Simulation summary

[r²SCAN+rVV10] bismoclite (bismuth oxychloride), (001) slab: surface ionization energy calculated with the slab's functional = 7.78 eV, surface electron affinity χ at the slab's level of theory = 4.80 eV
[r2SCAN meta-GGA] aluminum monoxycarbide (Al2CO) (Pmc21, no. 26), (010) slab: surface ionization energy calculated with the slab's functional = 4.16 eV, surface electron affinity χ at the slab's level of theory = 1.16 eV